First-principles data

GGA-PBEsol gives monoclinic Fe4Pt3Pd2 intermetallic [C2/m] a total magnetic moment per formula unit of 13.59 μB. r2SCAN+rVV10 predicts that orthorhombic Al4As2O9 [Pbam] has a total magnetic moment per formula unit of 0.00 μB. HSE gives rhombohedral RbRhF6 (rubidium rhodium fluoride) [R-3m] (remark: another spin order may be lower) a total magnetic moment per formula unit of 2.0 μB. r²SCAN predicts that tetragonal MgCr4Pd5Pt2 intermetallic [P4/mmm] has a total magnetic moment per formula unit of 0.00 μB. HSE gives TiNiSi-type MnNiSi a total magnetic moment per formula unit of 3.16 μB. GGA-PBE gives monoclinic Co4NiIrCu2 intermetallic [P2/m] (remark: another spin order may be lower) a total magnetic moment per formula unit of 7.53 μB. r²SCAN predicts that tetragonal LaRu2Si2 (lanthanum ruthenium silicide) [I4/mmm] has a total magnetic moment per formula unit of 0.00 μB. r²SCAN gives trigonal NaErF4 (sodium erbium fluoride) [P3] (remark: 4f moments left out) a total magnetic moment per formula unit of 0.00 μB.